- ScHf2Ge2 in P4/mbm: r²SCAN μ_0M 0.090 T, spin polarization at E_F 3 %
- CoC6H2O4N2·4H2O in P-1: r2SCAN+rVV10 ρ 2.04 g/cm^3, energy relative to competing phases 126 meV atom⁻¹, atomisation energy per atom 4.73 eV per atom
- Zr2Se3S3 in Pm, at 600 K: r2SCAN+rVV10 median group velocity of heat-carrying phonons along the direction of lowest thermal conductivity 1.4 km s⁻¹, κ-weighted median phonon lifetime for transport along the least conductive direction 39 ps
- MnNiPtAl in F-43m: r²SCAN on-site magnetic moment m_Mn 3.86 Bohr magnetons, on-site magnetic moment m_Ni 0.60 Bohr magnetons, on-site magnetic moment m_Pt 0.27 Bohr magnetons